Calculated properties

With r2SCAN meta-GGA, we obtain for BaCr2S4 [Pmmn] (at 600 K) an a-axis lattice thermal conductivity of a single 100 nm grain of 3.1 W m⁻¹ K⁻¹, a b-axis lattice thermal conductivity of a single 100 nm grain of 1.1 W m⁻¹ K⁻¹ and a κ<sub>L</sub> along c in a single 100 nm grain of 3.2 W m⁻¹ K⁻¹.
With r2SCAN+U, we obtain for tetragonal CrSnAsO<sub>6</sub> [P4<sub>2</sub>nm] (temp. 300 K) an a-axis lattice thermal conductivity of a single 100 nm grain of 13 W m⁻¹ K⁻¹, a b-axis lattice thermal conductivity of a single 100 nm grain of 13 W m⁻¹ K⁻¹ and a κ<sub>L</sub> along c in a single 100 nm grain of 13 W m⁻¹ K⁻¹.
Calculations on hexagonal CrW<sub>3</sub>S<sub>8</sub> [P-6m2] (temp. 600 K) with r2SCAN+rVV10 (remark: metallic, and in good metals electrons carry most of the heat; the lattice part leaves out scattering by electrons, so may be too high) yield an a-axis lattice thermal conductivity of a single 100 nm grain of 32 W m⁻¹ K⁻¹, a b-axis lattice thermal conductivity of a single 100 nm grain of 32 W m⁻¹ K⁻¹ and a κ<sub>L</sub> along c in a single 100 nm grain of 0.31 W m⁻¹ K⁻¹.
With r2SCAN meta-GGA, we obtain for La3Ga5HfO14 [P321] (at 300 K) an a-axis lattice thermal conductivity of a single 100 nm grain of 1.2 W m⁻¹ K⁻¹, a b-axis lattice thermal conductivity of a single 100 nm grain of 1.2 W m⁻¹ K⁻¹ and a κ<sub>L</sub> along c in a single 100 nm grain of 1.6 W m⁻¹ K⁻¹.
With r2SCAN+rVV10, we obtain for P-phase Cu<sub>2</sub>MoS<sub>4</sub> (temp. 600 K) an a-axis lattice thermal conductivity of a single 100 nm grain of 3.7 W m⁻¹ K⁻¹, a b-axis lattice thermal conductivity of a single 100 nm grain of 3.7 W m⁻¹ K⁻¹ and a κ<sub>L</sub> along c in a single 100 nm grain of 0.59 W m⁻¹ K⁻¹.
With r2SCAN meta-GGA, we obtain for defect chalcopyrite HgAl<sub>2</sub>S<sub>4</sub> (temp. 300 K) an a-axis lattice thermal conductivity of a single 100 nm grain of 1.5 W m⁻¹ K⁻¹, a b-axis lattice thermal conductivity of a single 100 nm grain of 1.5 W m⁻¹ K⁻¹ and a κ<sub>L</sub> along c in a single 100 nm grain of 1.8 W m⁻¹ K⁻¹.
With r2SCAN meta-GGA, we obtain for olivine-type Mg2SiS4 [Pnma] (at 300 K) an a-axis lattice thermal conductivity of a single 100 nm grain of 2.3 W m⁻¹ K⁻¹, a b-axis lattice thermal conductivity of a single 100 nm grain of 3.2 W m⁻¹ K⁻¹ and a κ<sub>L</sub> along c in a single 100 nm grain of 4.5 W m⁻¹ K⁻¹.
With r2SCAN meta-GGA, we obtain for trigonal Tb<sub>2</sub>O<sub>2</sub>S [P-3m1] (temp. 600 K) an a-axis lattice thermal conductivity of a single 100 nm grain of 5.9 W m⁻¹ K⁻¹, a b-axis lattice thermal conductivity of a single 100 nm grain of 5.9 W m⁻¹ K⁻¹ and a κ<sub>L</sub> along c in a single 100 nm grain of 3.1 W m⁻¹ K⁻¹.
Calculations on orthorhombic TiSe<sub>5</sub> [Cmcm] (temp. 600 K) with r2SCAN+rVV10 (remark: metallic, and in good metals electrons carry most of the heat; the lattice part leaves out scattering by electrons, so may be too high) yield an a-axis lattice thermal conductivity of a single 100 nm grain of 3.1 W m⁻¹ K⁻¹, a b-axis lattice thermal conductivity of a single 100 nm grain of 0.32 W m⁻¹ K⁻¹ and a κ<sub>L</sub> along c in a single 100 nm grain of 1.3 W m⁻¹ K⁻¹.
With r2SCAN meta-GGA, we obtain for orthorhombic Al<sub>5</sub>P<sub>3</sub>Se<sub>3</sub> [Pmm2] (temp. 300 K) an a-axis lattice thermal conductivity of a single 100 nm grain of 15 W m⁻¹ K⁻¹, a b-axis lattice thermal conductivity of a single 100 nm grain of 4.4 W m⁻¹ K⁻¹ and a κ<sub>L</sub> along c in a single 100 nm grain of 5.9 W m⁻¹ K⁻¹.
Calculations on trigonal Pb<sub>2</sub>CdI<sub>6</sub> [P-31m] (temp. 300 K) with r2SCAN+rVV10 yield an a-axis lattice thermal conductivity of a single 100 nm grain of 0.64 W m⁻¹ K⁻¹, a b-axis lattice thermal conductivity of a single 100 nm grain of 0.64 W m⁻¹ K⁻¹ and a κ<sub>L</sub> along c in a single 100 nm grain of 0.26 W m⁻¹ K⁻¹.
Calculations on SrSnIrO6 [P-31c] (at 300 K) with r2SCAN meta-GGA yield an a-axis lattice thermal conductivity of a single 100 nm grain of 4.5 W m⁻¹ K⁻¹, a b-axis lattice thermal conductivity of a single 100 nm grain of 4.5 W m⁻¹ K⁻¹ and a κ<sub>L</sub> along c in a single 100 nm grain of 2.3 W m⁻¹ K⁻¹.
Calculations on tetragonal MgIn<sub>2</sub>O<sub>4</sub> [P4<sub>1</sub>22] (temp. 600 K) with r2SCAN meta-GGA yield an a-axis lattice thermal conductivity of a single 100 nm grain of 3.5 W m⁻¹ K⁻¹, a b-axis lattice thermal conductivity of a single 100 nm grain of 3.5 W m⁻¹ K⁻¹ and a κ<sub>L</sub> along c in a single 100 nm grain of 3.8 W m⁻¹ K⁻¹.
With r2SCAN meta-GGA, we obtain for triclinic GeAs<sub>2</sub>O<sub>7</sub> [P-1] (temp. 300 K) an a-axis lattice thermal conductivity of a single 100 nm grain of 6.6 W m⁻¹ K⁻¹, a b-axis lattice thermal conductivity of a single 100 nm grain of 4.3 W m⁻¹ K⁻¹ and a κ<sub>L</sub> along c in a single 100 nm grain of 3.8 W m⁻¹ K⁻¹.
With r2SCAN meta-GGA, we obtain for rhombohedral Ba<sub>7</sub>Pd(BO<sub>3</sub>)<sub>6</sub> [R-3] (temp. 300 K) an a-axis lattice thermal conductivity of a single 100 nm grain of 1.1 W m⁻¹ K⁻¹, a b-axis lattice thermal conductivity of a single 100 nm grain of 1.1 W m⁻¹ K⁻¹ and a κ<sub>L</sub> along c in a single 100 nm grain of 1.2 W m⁻¹ K⁻¹.
Calculations on trigonal PtP<sub>2</sub>O<sub>6</sub>F<sub>2</sub> [P-3] (temp. 300 K) with r2SCAN+rVV10 yield an a-axis lattice thermal conductivity of a single 100 nm grain of 5.9 W m⁻¹ K⁻¹, a b-axis lattice thermal conductivity of a single 100 nm grain of 5.9 W m⁻¹ K⁻¹ and a κ<sub>L</sub> along c in a single 100 nm grain of 0.94 W m⁻¹ K⁻¹.
With r2SCAN meta-GGA, we obtain for monoclinic NaZn(CO<sub>3</sub>)(OH) [Pc] (temp. 300 K) a κ<sub>L</sub> along c in a single 100 nm grain of 1.3 W m⁻¹ K⁻¹.
Calculations on rhombohedral La<sub>2</sub>FeAlO<sub>6</sub> [R-3] (temp. 300 K) with r2SCAN+U yield an a-axis lattice thermal conductivity of a single 100 nm grain of 3.0 W m⁻¹ K⁻¹, a b-axis lattice thermal conductivity of a single 100 nm grain of 3.0 W m⁻¹ K⁻¹ and a κ<sub>L</sub> along c in a single 100 nm grain of 3.5 W m⁻¹ K⁻¹.
Calculations on tetragonal CdZnSn<sub>2</sub>Sb<sub>4</sub> [I-4] (temp. 300 K) with r2SCAN+rVV10 yield an a-axis lattice thermal conductivity of a single 100 nm grain of 3.2 W m⁻¹ K⁻¹, a b-axis lattice thermal conductivity of a single 100 nm grain of 3.2 W m⁻¹ K⁻¹ and a κ<sub>L</sub> along c in a single 100 nm grain of 2.8 W m⁻¹ K⁻¹.
Calculations on Sc2SiO5 [I41/amd] (at 600 K) with r2SCAN meta-GGA yield an a-axis lattice thermal conductivity of a single 100 nm grain of 5.3 W m⁻¹ K⁻¹, a b-axis lattice thermal conductivity of a single 100 nm grain of 5.3 W m⁻¹ K⁻¹ and a κ<sub>L</sub> along c in a single 100 nm grain of 2.5 W m⁻¹ K⁻¹.
Calculations on double perovskite Ca<sub>2</sub>MgTeO<sub>6</sub> (temp. 300 K) with r2SCAN meta-GGA yield an a-axis lattice thermal conductivity of a single 100 nm grain of 4.3 W m⁻¹ K⁻¹, a b-axis lattice thermal conductivity of a single 100 nm grain of 4.1 W m⁻¹ K⁻¹ and a κ<sub>L</sub> along c in a single 100 nm grain of 4.5 W m⁻¹ K⁻¹.
Calculations on orthorhombic BaGd<sub>2</sub>NiO<sub>5</sub> [Immm] (temp. 300 K) with r2SCAN+U yield an a-axis lattice thermal conductivity of a single 100 nm grain of 3.1 W m⁻¹ K⁻¹, a b-axis lattice thermal conductivity of a single 100 nm grain of 2.4 W m⁻¹ K⁻¹ and a κ<sub>L</sub> along c in a single 100 nm grain of 1.8 W m⁻¹ K⁻¹.
Calculations on Mg3BeAl8O16 [P63mc] (at 600 K) with r2SCAN meta-GGA yield an a-axis lattice thermal conductivity of a single 100 nm grain of 8.0 W m⁻¹ K⁻¹, a b-axis lattice thermal conductivity of a single 100 nm grain of 8.0 W m⁻¹ K⁻¹ and a κ<sub>L</sub> along c in a single 100 nm grain of 6.7 W m⁻¹ K⁻¹.
Calculations on Mg2MnF6 [P-31m] (at 300 K) with r2SCAN+U yield an a-axis lattice thermal conductivity of a single 100 nm grain of 6.6 W m⁻¹ K⁻¹, a b-axis lattice thermal conductivity of a single 100 nm grain of 6.6 W m⁻¹ K⁻¹ and a κ<sub>L</sub> along c in a single 100 nm grain of 5.1 W m⁻¹ K⁻¹.
With r2SCAN+rVV10, we obtain for triclinic GaSe<sub>2</sub> [P-1] (temp. 300 K) an a-axis lattice thermal conductivity of a single 100 nm grain of 5.3 W m⁻¹ K⁻¹, a b-axis lattice thermal conductivity of a single 100 nm grain of 0.68 W m⁻¹ K⁻¹ and a κ<sub>L</sub> along c in a single 100 nm grain of 3.0 W m⁻¹ K⁻¹.
With r2SCAN meta-GGA, we obtain for triclinic NaSrP<sub>3</sub>O<sub>9</sub> [P-1] (temp. 300 K) an a-axis lattice thermal conductivity of a single 100 nm grain of 2.3 W m⁻¹ K⁻¹, a b-axis lattice thermal conductivity of a single 100 nm grain of 1.1 W m⁻¹ K⁻¹ and a κ<sub>L</sub> along c in a single 100 nm grain of 1.1 W m⁻¹ K⁻¹.
With r2SCAN+U, we obtain for monoclinic Ca<sub>2</sub>CrNbO<sub>6</sub> [P2<sub>1</sub>/c] (temp. 600 K) an a-axis lattice thermal conductivity of a single 100 nm grain of 3.2 W m⁻¹ K⁻¹, a b-axis lattice thermal conductivity of a single 100 nm grain of 3.0 W m⁻¹ K⁻¹ and a κ<sub>L</sub> along c in a single 100 nm grain of 3.2 W m⁻¹ K⁻¹.
With r2SCAN meta-GGA, we obtain for orthorhombic Ba<sub>2</sub>Y(CO<sub>3</sub>)<sub>2</sub>F<sub>3</sub> [Pbcn] (temp. 600 K) an a-axis lattice thermal conductivity of a single 100 nm grain of 0.97 W m⁻¹ K⁻¹, a b-axis lattice thermal conductivity of a single 100 nm grain of 0.95 W m⁻¹ K⁻¹ and a κ<sub>L</sub> along c in a single 100 nm grain of 0.98 W m⁻¹ K⁻¹.
With r2SCAN meta-GGA, we obtain for NiAs-type BaO [P63/mmc] (at 300 K) an a-axis lattice thermal conductivity of a single 100 nm grain of 3.5 W m⁻¹ K⁻¹, a b-axis lattice thermal conductivity of a single 100 nm grain of 3.5 W m⁻¹ K⁻¹ and a κ<sub>L</sub> along c in a single 100 nm grain of 4.1 W m⁻¹ K⁻¹.
Calculations on tetragonal Ba<sub>4</sub>In<sub>2</sub>Te<sub>2</sub>S<sub>5</sub> [P4/mbm] (temp. 300 K) with r2SCAN+rVV10 yield an a-axis lattice thermal conductivity of a single 100 nm grain of 1.0 W m⁻¹ K⁻¹, a b-axis lattice thermal conductivity of a single 100 nm grain of 1.0 W m⁻¹ K⁻¹ and a κ<sub>L</sub> along c in a single 100 nm grain of 1.1 W m⁻¹ K⁻¹.
Calculations on tetragonal Zn<sub>3</sub>MnSe<sub>4</sub> [I-42m] (temp. 300 K) with r2SCAN meta-GGA yield an a-axis lattice thermal conductivity of a single 100 nm grain of 5.8 W m⁻¹ K⁻¹, a b-axis lattice thermal conductivity of a single 100 nm grain of 5.8 W m⁻¹ K⁻¹ and a κ<sub>L</sub> along c in a single 100 nm grain of 5.5 W m⁻¹ K⁻¹.
With r2SCAN+U, we obtain for tetragonal CaCrF<sub>4</sub> [I4/mcm] (temp. 600 K) an a-axis lattice thermal conductivity of a single 100 nm grain of 2.1 W m⁻¹ K⁻¹, a b-axis lattice thermal conductivity of a single 100 nm grain of 2.1 W m⁻¹ K⁻¹ and a κ<sub>L</sub> along c in a single 100 nm grain of 2.4 W m⁻¹ K⁻¹.